Computed values

Within GGA-PBEsol, Na2TaNbO6 [Fm-3m] is found to have a volume of the unit cell of 488.7 Å³, a number of formula units Z of 4 and a volume per atom of 12.22 Å³.
BiZnO3 [R3] was studied in r²SCAN, where its unit cell volume (hexagonal axes) equals 380.4 Å³ and its number of atoms in the cell equals 30.